Formula, Space group, Theory, Result
NbCo2Ru, P4/mmm, r²SCAN, Nb 4d partial density of states at the Fermi level per eV per Nb atom 0.32; Co 3d partial density of states at the Fermi level per eV per Co atom 0.49; Ru 4d partial density of states at the Fermi level per eV per Ru atom 0.71
LaLiSb2, "P4/nmm, tetragonal", r2SCAN+rVV10, La 5d partial density of states at the Fermi level per eV per La atom 0.14; La 4f partial density of states at the Fermi level per eV per La atom 0.047; Sb 5s partial density of states at the Fermi level per eV per Sb atom 0.019; Sb 5p partial density of states at the Fermi level per eV per Sb atom 0.27